DFT results

Within DFT-r2SCAN, IrBa3O7 (P4/mbm) is found to have an Ir atomic magnetic moment μ(Ir) of 0.43 μB.
Within DFT-r2SCAN, Y8C4Bi (C2/m) is found to have a Bi atomic magnetic moment μ(Bi) of -0.08 μB.
Within DFT-r2SCAN, MnPd14Zn (Amm2) is found to have a Mn atomic magnetic moment μ(Mn) of 4.17 μB.
InPtBa2O6 (Fm-3m) was studied in DFT-r2SCAN, where its Pt atomic magnetic moment μ(Pt) equals 0.32 μB and its O atomic magnetic moment μ(O) equals 0.09 μB.
GdLiRb2Br6 (Fm-3m) was studied in r2SCAN+rVV10, where its Gd atomic magnetic moment μ(Gd) equals 6.96 μB.
Within r2SCAN+rVV10, KAc2US6 (R3) is found to have a U atomic magnetic moment μ(U) of 1.19 μB.
C2H7CmO8S (P-1) was studied in r2SCAN+rVV10, where its site-projected magnetic moment of curium equals 6.50 μB.
Within DFT-r2SCAN, Ga5Ir6Co (Immm) is found to have a Co atomic magnetic moment μ(Co) of 2.07 μB.
Within DFT-r2SCAN, La3Rh4Sn4 (I-43m) is found to have a La atomic magnetic moment μ(La) of 0.11 μB and a Rh atomic magnetic moment μ(Rh) of 0.12 μB.
Within r2SCAN+rVV10, Np3TlRb3S8 (R-3m) is found to have a Tl atomic magnetic moment μ(Tl) of -0.06 μB and a Np atomic magnetic moment μ(Np) of 3.04 μB.
Within r2SCAN+U, CoLa2CaO6 (P2_1/c) is found to have a Co atomic magnetic moment μ(Co) of 1.03 μB.
CoScAsH (P4/nmm) was studied in DFT-r2SCAN, where its Co atomic magnetic moment μ(Co) equals 0.70 μB.